Computed values

formula	space group	case	theory	remark	result
AgTaWO6	R3	-	r²SCAN	-	Fröhlich coupling constant α for holes 3.59; polaronic binding energy of a hole 294 meV; averaged LO-phonon energy ELO 78 meV
rhombohedral W2TiSi2C5	R3m, #160	[0001] axis strained uniaxially by +3%	HSE06	-	calculated band gap 0.00 eV
orthorhombic Gd2ZrO5	Cmcm, #63	-	r²SCAN	-	convex hull distance ΔE_hull 54 meV/atom; crystal binding energy relative to isolated atoms 7.20 eV per atom; ρ 6.23 g/cm3
Ca2BiSb2	P4/mbm	-	r2SCAN+rVV10	-	closest Ca–Sb contact distance 3.16 angstrom; closest Bi–Sb contact distance 3.19 angstrom
orthorhombic BiAlO3	Pmc21, #26	negative charge carriers (e⁻)	r2SCAN with spin–orbit coupling	-	Seebeck coefficient S at T = 600 K and doping concentration 1e+18 cm⁻³ -534 μV K⁻¹; Seebeck coefficient S at T = 600 K and doping concentration 1e+19 cm⁻³ -337 μV K⁻¹; Seebeck coefficient S at T = 600 K and doping concentration 1e+20 cm⁻³ -155 μV K⁻¹; Seebeck coefficient S at T = 600 K and doping concentration 1e+21 cm⁻³ -44 μV K⁻¹
CsNaGe2H6	Pm	-	r²SCAN	without LO-TO splitting	ω_max(Γ) 1849 cm^-1
monoclinic SnIr2Te2S	Pc, #7	-	r2SCAN+rVV10	-	net magnetization 0.00 μ_B/atom
trigonal LiVMoF6	P-31c, #163	-	r2SCAN+U	-	Curie temperature 4.6 K; T_ord (mean field) 6.4 K; Curie–Weiss temperature 6.4 K; bandwidth of spin-wave excitations 2.3 meV; magnon stiffness 2.6 meV Å²; exchange constant A 0.06 pJ/m
AgIn3Sb2Te2	C2	-	r2SCAN+rVV10	-	net magnetization 0.00 μ_B/atom
orthorhombic Er2Os	Pnma, #62	-	r²SCAN	4f moments left out	net magnetization 0.00 μ_B/atom
Rb2PdF6	Fm-3m	-	r²SCAN	-	shear elastic modulus 9.6 GPa; Young's modulus 24.8 GPa; ν 0.29; ρ 4.18 g/cm3; K 20.0 GPa; universal elastic anisotropy index 0.00
trigonal Mg3Ni4In2	P-3m1, #164	-	r²SCAN	-	number of electrons in occupied 3d states per Ni atom 9.1; band center ε_3d − EF of occupied Ni states -1.61 eV; number of electrons in occupied 5s states per In atom 1.4; band center ε_5s − EF of occupied In states -6.47 eV; number of electrons in occupied 5p states per In atom 3.1; band center ε_5p − EF of occupied In states -3.35 eV